Computed values

Formula & Symmetry & Theory & Remark & Net magnetic moment [μB per formula unit] \\
\hline
MoRuSr$_{2}$O$_{8}$ & I$\bar{4}$, tetragonal & r²SCAN & - & 0.00 \\
Ni$_{5}$Sr$_{2}$Ge$_{3}$ & R$\bar{3}$m, rhombohedral & r²SCAN & - & 0.00 \\
Ni$_{5}$Cr & Cmmm, orthorhombic & optB88-vdW & - & 1.81 \\
CrSbF6 & R-3 & HSE06 & doubtful: it relaxed to a cell whose proportions differ from the given one's by over 8%; another spin order may be lower & 3.00 \\
hexagonal WC & P-6m2 & r²SCAN & - & 0.00 \\
GaNiCe & Pnma, orthorhombic & r²SCAN & the magnetic order is undecided & 0.00 \\
CsMnBr$_{3}$ (cesium manganese tribromide) & P6$_{3}$/mmc, hexagonal & LDA & not the ground state & 5.0 \\
Mn2STe & R-3m & PBE & - & 0.00 \\
Fe$_{2}$MnGe$_{2}$ & Pmma, orthorhombic & r²SCAN & - & 0.00 \\
FeBi$_{2}$LaO$_{6}$ & R3, rhombohedral & LDA & another spin order may be lower & 5.0 \\
Sn$_{2}$ZnIr$_{2}$ & Pmmn, orthorhombic & PBEsol & - & 0.00 \\
NbMnAs$_{2}$ & P$\bar{3}$m1, trigonal & r²SCAN & another spin order may be lower & 2.97 \\
Gd2Ni8GaGe & Immm & HSE06 & another spin order may be lower & 12.99 \\
Al$_{6}$PtCo$_{3}$Ru$_{2}$ & P4/mmm, tetragonal & HISS & another spin order may be lower & 3.92 \\
Na$_{5}$P$_{3}$O$_{10}$ (STPP) & C2/c, monoclinic & r²SCAN & - & 0.00 \\
CuSe2 & Pnnm & r²SCAN & - & 0.00 \\
AlIrMgLi & P4/nmm, tetragonal & r²SCAN & - & 0.00 \\
ZnFeIr2 & Fm-3m & PBEsol+SOC & - & 4.01 \\
Pd$_{5}$HfSi & P4/mmm, tetragonal & r²SCAN & - & 0.00 \\
NiMn$_{2}$O$_{8}$ & P$\bar{3}$, trigonal & r²SCAN+rVV10 & - & 2.00 \\
CoSe2 & Pbca & r²SCAN & - & 1.00 \\
Cr2Sb2Fe2O9 & P21/c & PBE+U & - & 0.00 \\
Al$_{2}$Ta & I4$_{1}$/amd, tetragonal & r²SCAN & - & 0.00 \\
GaAlCr$_{2}$S$_{6}$ & Cm, monoclinic & PBEsol+SOC & another spin order may be lower & 6.00 \\